Simulation summary

r²SCAN gives LaMgNiIn3 (space group Pmma) an E$_{hull}$ of 0.0 meV/atom, an atomization energy per atom of 3.39 eV per atom, a total density of states (TDOS) at E$_F$ of 0.27 per eV per atom, a γ$_{bare}$ of 3.78 mJ/(mol K²) and a crystal density of 7.06 g/cm³.